crystal; space group; method; result
In3Sn; I4/mmm; r²SCAN; "volume of the unit cell 213.3 Å³; number of atoms in the cell 8"
HfTi2Zn3; P4/mmm; SOGGA11; "volume of the unit cell (6 atoms) 103.3 Å³; volume per atom 17.22 Å³"